Computed values

Calculations on SrZn2In2 (space group I4/mmm) with r²SCAN yield a real part of the relative permittivity at 633 nm of -8.1 and an absorptive part ε_2 of the complex permittivity for 633 nm light of 18.